Simulation summary

According to PBEsol, Hf<sub>3</sub>Ti<sub>3</sub>Ge<sub>2</sub>Si (#189) has an energy of formation of -0.8 eV/atom.
At the r²SCAN level, MnPdCu6 (P-6m2) shows an energy of formation of 0.0 eV/atom.
At the HSE06 level, CaZnPH (#186) shows an energy of formation of -0.8 eV/atom.
According to r2SCAN+D3(BJ), Zr2VS4Te2 (Cm) has an energy of formation of -1.3 eV/atom.
At the GAM level, ordered In<sub>0.2</sub>Ga<sub>0.6</sub>Al<sub>0.2</sub>Sb (#160) shows an energy of formation of 0.0 eV/atom.
According to r2SCAN+rVV10, SrPdBi<sub>2</sub> (#63) has an energy of formation of -0.6 eV/atom.
At the SevenNet-0+D3(BJ) (machine-learned potential) level, LaBiIn<sub>2</sub>O<sub>6</sub> (#44) shows an energy of formation of -2.0 eV/atom.
At the r²SCAN level, MgZr<sub>2</sub>Rh<sub>2</sub> (#127) shows an energy of formation of -0.7 eV/atom.
At the r2SCAN+rVV10 level, CsIn<sub>2</sub>SbTe<sub>2</sub> (#115) shows an energy of formation of -0.7 eV/atom.
At the r²SCAN level, SrSiS<sub>3</sub> (#221) shows an energy of formation of -1.0 eV/atom.
According to r2SCANh, CrCl3 (C2/m) has an energy of formation of -1.6 eV/atom. In the lab, it shows a formation enthalpy of -136.2 kcal/mol (violet form).
At the r2SCAN+D4 level, LaSbS<sub>2</sub>Br<sub>2</sub> (#14) shows an energy of formation of -1.5 eV/atom.
According to RPA@r2SCAN, AlB3N3P (Amm2) has an energy of formation of -0.4 eV/atom.
According to r2SCAN+D3(BJ), BaGa2H6 (R3m) has an energy of formation of -0.2 eV/atom.
According to r2SCAN+U, K<sub>2</sub>FeF<sub>5</sub> (#62) has an energy of formation of -2.9 eV/atom.
At the HSE06 level, ZrTaNiSi3 (Amm2) shows an energy of formation of -0.5 eV/atom.
According to r²SCAN, MoRhIr<sub>6</sub> (#187) has an energy of formation of -0.1 eV/atom.
According to PET-OMATPES (a learned potential that was trained on r2SCAN), at its own relaxed structure and not DFT's, rhombohedral Sb2Te3 (R-3m) has an energy of formation of -0.2 eV/atom. As measured, it has a formation enthalpy of -56.5 kJ/mol (rhombohedral, 298 K).
According to r²SCAN, a chemically disordered alloy of MnPt<sub>1−x</sub>Ir<sub>x</sub> (x = 0.5) (#123) has an energy of formation of -0.6 eV/atom.
According to r2SCAN+rVV10, MgSn<sub>5</sub>N<sub>4</sub> (#164) has an energy of formation of -0.1 eV/atom.
According to r²SCAN, K<sub>3</sub>Mg<sub>2</sub>NpS<sub>6</sub> (#12) has an energy of formation of -1.6 eV/atom.
At the r²SCAN level, Pt<sub>4</sub>Sn<sub>12</sub>Bi (#204) shows an energy of formation of -0.2 eV/atom.
According to r2SCAN+rVV10, Sr5Au2Bi5 (C2/m) has an energy of formation of -0.9 eV/atom.
At the r²SCAN level, ScHf3N4 (Cmmm) shows an energy of formation of -2.0 eV/atom.